Simulation summary

Formula  Symmetry  Functional  Remark  Result
tetragonal PuPaGe2O8  I-4m2, No. 119  r2SCAN shifted to the HSE06 gap  -  theoretical absorption onset relative to the band gap 0.05 eV; photon energy hν at the 10 per micron onset of direct absorption 1.91 eV; α_dir(589 nm) 2.9 per μm; η_max of an ideal 0.5 μm thick solar cell (direct transitions only) 23.3 %
orthorhombic Cm2(CN2)NCl  Cmmm, No. 65  r2SCAN shifted to the HSE06 gap  -  theoretical absorption onset relative to the band gap 0.74 eV; photon energy hν at the 10 per micron onset of direct absorption 3.82 eV; α_dir(589 nm) 0.00 per μm; η_max of an ideal 0.5 μm thick solar cell (direct transitions only) 3.6 %
triclinic C18H11IN2O  P-1, No. 2  r2SCAN+rVV10 shifted to the HSE06 gap  -  theoretical absorption onset relative to the band gap 0.03 eV; photon energy hν at the 10 per micron onset of direct absorption 2.85 eV; α_dir(589 nm) 0.00 per μm; η_max of an ideal 0.5 μm thick solar cell (direct transitions only) 7.3 %
rhombohedral NiBa4O6  R-3c, No. 167  r2SCAN+U shifted to the HSE06 gap  -  theoretical absorption onset relative to the band gap 0.15 eV; photon energy hν at the 10 per micron onset of direct absorption 2.88 eV; α_dir(589 nm) 0.00 per μm; η_max of an ideal 0.5 μm thick solar cell (direct transitions only) 9.5 %
tetragonal Cu2LuTbO2Se2  P4mm, No. 99  r2SCAN shifted to the HSE06 gap  4f levels left out  theoretical absorption onset relative to the band gap 0.05 eV; photon energy hν at the 10 per micron onset of direct absorption 3.50 eV; α_dir(589 nm) 0.00 per μm; η_max of an ideal 0.5 μm thick solar cell (direct transitions only) 14.9 %
tetragonal PuAuRb2O6  I4/mmm, No. 139  r2SCAN shifted to the HSE06 gap  -  theoretical absorption onset relative to the band gap 0.05 eV; photon energy hν at the 10 per micron onset of direct absorption 2.24 eV; α_dir(589 nm) 2.0 per μm; η_max of an ideal 0.5 μm thick solar cell (direct transitions only) 23.3 %
Y2Ag2SeS3  Cm  r2SCAN shifted to the HSE06 gap  -  theoretical absorption onset relative to the band gap 0.60 eV; photon energy hν at the 10 per micron onset of direct absorption 3.18 eV; α_dir(589 nm) 0.014 per μm; η_max of an ideal 0.5 μm thick solar cell (direct transitions only) 7.6 %
tetragonal zinc monoxide (ZnO)  I4cm, No. 108  r2SCAN shifted to the HSE06 gap  -  theoretical absorption onset relative to the band gap 0.04 eV; photon energy hν at the 10 per micron onset of direct absorption 3.33 eV; α_dir(589 nm) 0.00 per μm; η_max of an ideal 0.5 μm thick solar cell (direct transitions only) 8.8 %
triclinic C30H18N6O4S12  P-1, No. 2  r2SCAN+rVV10 shifted to the HSE06 gap  -  theoretical absorption onset relative to the band gap 1.04 eV; photon energy hν at the 10 per micron onset of direct absorption 2.19 eV; α_dir(589 nm) 1.1 per μm; η_max of an ideal 0.5 μm thick solar cell (direct transitions only) 11.7 %
TlVBr2F  P4/mmm  r2SCAN+U+rVV10 shifted to the HSE06 gap  -  theoretical absorption onset relative to the band gap 1.26 eV; photon energy hν at the 10 per micron onset of direct absorption 4.86 eV; α_dir(589 nm) 0.00 per μm; η_max of an ideal 0.5 μm thick solar cell (direct transitions only) 2.1 %
tetragonal CoMg30YO32  P4/mmm, No. 123  r2SCAN+U shifted to the HSE06 gap  -  theoretical absorption onset relative to the band gap 1.56 eV; photon energy hν at the 10 per micron onset of direct absorption 6.29 eV; α_dir(589 nm) 0.00 per μm; η_max of an ideal 0.5 μm thick solar cell (direct transitions only) 0.2 %
Ca4NpN5  I4/m  r2SCAN shifted to the HSE06 gap  -  theoretical absorption onset relative to the band gap 0.08 eV; photon energy hν at the 10 per micron onset of direct absorption 3.19 eV; α_dir(589 nm) 0.00 per μm; η_max of an ideal 0.5 μm thick solar cell (direct transitions only) 9.2 %
orthorhombic CuAcCe2N4  Cmcm, No. 63  r2SCAN shifted to the HSE06 gap  -  theoretical absorption onset relative to the band gap 0.04 eV; photon energy hν at the 10 per micron onset of direct absorption 1.99 eV; α_dir(589 nm) 15 per μm; η_max of an ideal 0.5 μm thick solar cell (direct transitions only) 25.7 %
monoclinic OsPbCl6  C2/c, No. 15  r2SCAN+rVV10 shifted to the HSE06 gap  -  theoretical absorption onset relative to the band gap 0.03 eV; photon energy hν at the 10 per micron onset of direct absorption 1.80 eV; α_dir(589 nm) 0.088 per μm; η_max of an ideal 0.5 μm thick solar cell (direct transitions only) 21.6 %
rhombohedral HgAgTeI  R3m, No. 160  r2SCAN+rVV10 shifted to the HSE06 gap  -  theoretical absorption onset relative to the band gap 0.02 eV; photon energy hν at the 10 per micron onset of direct absorption 1.44 eV; α_dir(589 nm) 12 per μm; η_max of an ideal 0.5 μm thick solar cell (direct transitions only) 22.1 %
Sr4SnTe5  I4  r2SCAN+rVV10 shifted to the HSE06 gap  -  theoretical absorption onset relative to the band gap 0.05 eV; photon energy hν at the 10 per micron onset of direct absorption 2.22 eV; α_dir(589 nm) 0.00 per μm; η_max of an ideal 0.5 μm thick solar cell (direct transitions only) 17.6 %
monoclinic YPb2LiSe4  P2/m, No. 10  r2SCAN shifted to the HSE06 gap with spin–orbit coupling  -  theoretical absorption onset relative to the band gap 0.25 eV; photon energy hν at the 10 per micron onset of direct absorption 2.57 eV; α_dir(589 nm) 5.4 per μm; η_max of an ideal 0.5 μm thick solar cell (direct transitions only) 23.6 %
monoclinic Ga2InNaI4  P2/m, No. 10  r2SCAN+rVV10 shifted to the HSE06 gap  -  theoretical absorption onset relative to the band gap 0.22 eV; photon energy hν at the 10 per micron onset of direct absorption 2.65 eV; α_dir(589 nm) 3.2 per μm; η_max of an ideal 0.5 μm thick solar cell (direct transitions only) 25.5 %
triclinic AuPtF6  P-1, No. 2  r2SCAN shifted to the HSE06 gap  -  theoretical absorption onset relative to the band gap 0.30 eV; photon energy hν at the 10 per micron onset of direct absorption 3.11 eV; α_dir(589 nm) 0.00 per μm; η_max of an ideal 0.5 μm thick solar cell (direct transitions only) 6.7 %
monoclinic NpNiMgO6  C2/c, No. 15  r2SCAN+U shifted to the HSE06 gap  -  theoretical absorption onset relative to the band gap 0.12 eV; photon energy hν at the 10 per micron onset of direct absorption 2.62 eV; α_dir(589 nm) 0.00 per μm; η_max of an ideal 0.5 μm thick solar cell (direct transitions only) 13.2 %
monoclinic MoRbCsS4  P2_1/m, No. 11  r2SCAN+rVV10 shifted to the HSE06 gap  -  theoretical absorption onset relative to the band gap 0.05 eV; photon energy hν at the 10 per micron onset of direct absorption 2.81 eV; α_dir(589 nm) 0.00 per μm; η_max of an ideal 0.5 μm thick solar cell (direct transitions only) 10.2 %
triclinic C4H14MnN8O6  P-1, No. 2  r2SCAN+rVV10 shifted to the HSE06 gap  -  theoretical absorption onset relative to the band gap 0.04 eV; photon energy hν at the 10 per micron onset of direct absorption 3.72 eV; α_dir(589 nm) 0.00 per μm; η_max of an ideal 0.5 μm thick solar cell (direct transitions only) 9.9 %
monoclinic GaCs6Sb3  P2_1/m, No. 11  r2SCAN+rVV10 shifted to the HSE06 gap  -  theoretical absorption onset relative to the band gap 0.27 eV; photon energy hν at the 10 per micron onset of direct absorption 1.73 eV; α_dir(589 nm) 17 per μm; η_max of an ideal 0.5 μm thick solar cell (direct transitions only) 26.2 %
orthorhombic Nd2BaS4  Pnma, No. 62  r2SCAN+rVV10 shifted to the HSE06 gap  4f levels left out  theoretical absorption onset relative to the band gap 0.64 eV; photon energy hν at the 10 per micron onset of direct absorption 3.67 eV; α_dir(589 nm) 0.00 per μm; η_max of an ideal 0.5 μm thick solar cell (direct transitions only) 3.9 %
orthorhombic SiP2  Pbam  r2SCAN+rVV10 shifted to the HSE06 gap  -  theoretical absorption onset relative to the band gap 0.32 eV; photon energy hν at the 10 per micron onset of direct absorption 3.10 eV; α_dir(589 nm) 0.48 per μm; η_max of an ideal 0.5 μm thick solar cell (direct transitions only) 16.3 %
triclinic Ga2HgSeS3  P1, No. 1  r2SCAN shifted to the HSE06 gap  -  theoretical absorption onset relative to the band gap 0.08 eV; photon energy hν at the 10 per micron onset of direct absorption 3.35 eV; α_dir(589 nm) 0.00 per μm; η_max of an ideal 0.5 μm thick solar cell (direct transitions only) 13.0 %
monoclinic Tb6Cs2N2Te7  C2/m, No. 12  r2SCAN+rVV10 shifted to the HSE06 gap  4f levels left out  theoretical absorption onset relative to the band gap 0.38 eV; photon energy hν at the 10 per micron onset of direct absorption 2.80 eV; α_dir(589 nm) 8.4 per μm; η_max of an ideal 0.5 μm thick solar cell (direct transitions only) 21.8 %
PbErCuS3  Cmcm  r2SCAN shifted to the HSE06 gap  4f levels left out  theoretical absorption onset relative to the band gap 0.27 eV; photon energy hν at the 10 per micron onset of direct absorption 3.23 eV; α_dir(589 nm) 0.00 per μm; η_max of an ideal 0.5 μm thick solar cell (direct transitions only) 8.2 %
HfZnPN  R-3m  r2SCAN shifted to the HSE06 gap  -  theoretical absorption onset relative to the band gap 1.16 eV; photon energy hν at the 10 per micron onset of direct absorption 2.71 eV; α_dir(589 nm) 3.2 per μm; η_max of an ideal 0.5 μm thick solar cell (direct transitions only) 8.0 %
RbGeNbS5  P-1  r2SCAN+rVV10 shifted to the HSE06 gap  -  theoretical absorption onset relative to the band gap 0.00 eV; photon energy hν at the 10 per micron onset of direct absorption 1.77 eV; α_dir(589 nm) 9.7 per μm; η_max of an ideal 0.5 μm thick solar cell (direct transitions only) 31.3 %
monoclinic AuO  P2_1/c, No. 14  r2SCAN+rVV10 shifted to the HSE06 gap  -  theoretical absorption onset relative to the band gap 0.07 eV; photon energy hν at the 10 per micron onset of direct absorption 1.79 eV
monoclinic BiCaO3  C2/c, No. 15  r2SCAN shifted to the HSE06 gap  -  theoretical absorption onset relative to the band gap 0.40 eV; photon energy hν at the 10 per micron onset of direct absorption 2.32 eV; α_dir(589 nm) 0.034 per μm; η_max of an ideal 0.5 μm thick solar cell (direct transitions only) 14.2 %